First-principles data

compound; space group; functional; result
cubic Co3InN; Pm-3m, cubic; GGA-PBE; "conventional cell volume (5 atoms) 57.19 Å³; volume per atom 11.44 Å³"
α-PbO; P4/nmm, tetragonal; DFT-LDA; "conventional cell volume 75.54 Å³; number of formula units Z 2"
orthorhombic SrPd2H3; Immm, orthorhombic; r2SCAN meta-GGA; "conventional cell volume 142.1 Å³; number of formula units Z 2"
C15 ScCo2; -; r2SCANh; conventional cell volume (Z = 8) 344.9 Å³
rhombohedral GaAl4AsSb4; R3m, rhombohedral; HSE06 hybrid DFT; "conventional cell volume (hexagonal axes) 841.7 Å³; number of atoms in the cell 30"
SnSi4Ge5; Cm; GGA-PBEsol; "conventional cell volume 453.1 Å³; number of atoms in the cell 20"
orthorhombic In2GaP3; Cmc21, orthorhombic; GGA-PBEsol; "conventional cell volume 564.6 Å³; number of formula units Z 4"
YAl2Ge2; P-3m1; GGA-PBEsol; conventional cell volume (5 atoms) 101.6 Å³
anatase TiO2; I41/amd, tetragonal; DFT-LDA; conventional cell volume (12 atoms) 132.9 Å³
tetragonal LiZn2Tl; I4/mmm, tetragonal; SevenNet-l3i5 (machine-learned potential); "conventional cell volume (Z = 2) 147.3 Å³; volume per atom 18.42 Å³"
tetragonal Ba2HfS4; I4/mmm, tetragonal; PET-OMat-S (machine-learned potential); "conventional cell volume 390.9 Å³; number of atoms in the cell 14"
monoclinic Ge2BiInSe5; Cm, monoclinic; PET-OMat-S (machine-learned potential); conventional cell volume (Z = 2) 494.6 Å³
rhombohedral Al2TeSe; R3m, rhombohedral; DFT-LDA; "conventional cell volume (hexagonal axes) 323.9 Å³; number of atoms in the cell 12"
NaAlAsH; P63mc; PBEsol+D3(BJ)-ATM; "conventional cell volume 140.5 Å³; number of formula units Z 2"
Fe3Ir4B; P63/mmc; r2SCAN meta-GGA; conventional cell volume (16 atoms) 203.2 Å³
monoclinic KAg3Se2; C2/m, monoclinic; r2SCAN+rVV10; "conventional cell volume 562.8 Å³; number of formula units Z 4"